- ZnSnAsP (Cc): r2SCAN (remark: signs depend on the cell's orientation) Pockels tensor component r23 (electronic part) -3.93 pm/V, Pockels tensor component r13 (electronic part) 3.88 pm/V, Pockels tensor component r42 (electronic part) -3.91 pm/V, Pockels tensor component r51 (electronic part) 3.84 pm/V, Pockels tensor component r11 (electronic part) -0.98 pm/V, Pockels tensor component r33 (electronic part) -0.10 pm/V